DFT results

Mn₃Sn(PO₄)₄ (space group Pm) / r²SCAN+U / volume of the conventional unit cell (Z = 1) 287.3 Å³ / volume per atom 11.97 Å³
La5TlSe4 (space group I4/m) / PBEsol / volume of the conventional unit cell (20 atoms) 571.6 Å³ / volume per atom 28.58 Å³
IrIn₂ (space group Fm-3m) / PBEsol / volume of the conventional unit cell 252.9 Å³ / number of atoms in the cell 12 / volume per atom 21.07 Å³
YCd2Ge2 (space group P-3m1) / PET-MAD-S 1.6 (machine-learned potential) / volume of the conventional unit cell 116.1 Å³ / number of atoms in the cell 5
SnGeO₄ (space group Cmmm) / revPBE / volume of the conventional unit cell 140.1 Å³ / number of formula units Z 2 / volume per atom 11.67 Å³
La₂YH₆F₃ (space group R-3m) / PBEsol / volume of the conventional unit cell (hexagonal axes, 36 atoms) 573.2 Å³
C11b Ti₂Pd / PBEsol / volume of the conventional unit cell (6 atoms) 93.32 Å³ / volume per atom 15.55 Å³
Zn₄S₂SeTe (space group Pm) / PET-OMat-S (machine-learned potential) / volume of the conventional unit cell (8 atoms) 186.0 Å³
SiGe (space group Pmma) / r2SCAN / volume of the conventional unit cell 256.6 Å³ / number of formula units Z 6 / volume per atom 21.38 Å³
Hf₃WS₆Se₂ (space group C2/m) / r²SCAN+rVV10 / volume of the conventional unit cell (Z = 2) 522.4 Å³
SrSc₂HfO₆ (space group R-3) / MACE-MPA-0+D3(BJ) (machine-learned potential) / volume of the conventional unit cell (hexagonal axes, 30 atoms) 423.3 Å³ / volume per atom 14.11 Å³
CaY₃Co₂ (space group P3m1) / r2SCAN / volume of the conventional unit cell (Z = 1) 169.6 Å³